First-principles data

AlMgNa2F7 (Imma), sodium vacancy hopping, ion charge: 1, path: the easiest that leads in all three directions / r2SCAN on a learned potential's paths / migration barrier in all three directions 0.58 eV
U3O10H2 (P-1), hydrogen vacancy hopping, ion charge: 1, path: the easiest that leads in all three directions / r2SCAN on a learned potential's paths / migration barrier in all three directions 2.09 eV
orthorhombic CaZrO3 (Pnma), Ca migration by the vacancy mechanism, charge: 2, path: the easiest that leads in all three directions / r2SCAN on a learned potential's paths / migration barrier in all three directions 2.84 eV
Ba3GeO (Pnma), Ba migration by the interstitial mechanism, charge: 2, path: the easiest that leads in all three directions / r2SCAN+rVV10 on a learned potential's paths / migration barrier in all three directions 0.10 eV